Simulation summary

According to r²SCAN, harmonic, Ni2GaO4 [Fd-3m] has a ratio of the lowest phonon gap's upper edge to its lower (1 if there is no gap) by r2SCAN of 1.05, a zero-point energy by r2SCAN of 63.3 meV per atom and a vibrational entropy at 298 K by r2SCAN of 130.2 J/(mol K).
According to PBEsol+DMFT, paramontroseite vanadium(IV) oxide (VO2) [Pnma, no. 62] ((010) in-plane biaxial strain of +2.4%) has an electronic heat capacity coefficient γ of 29.118 mJ/(mol K²).
At the PBEsol+DMFT level, the (001) Cu₄Ni₄Rh surface [I4/mmm, no. 139] (t_film = 3.5 Å) shows an electronic heat capacity coefficient γ of 180.18 mJ/(mol K²).
According to r2SCAN, La2FeAgN [P4/mmm] has an energy above hull of 71 meV/atom, a cohesive energy of 4.69 eV/atom, a states at Fermi level of 0.67 per eV per atom, an unenhanced Sommerfeld coefficient of 7.95 mJ/(mol K²) and a density of 7.18 g/cm³.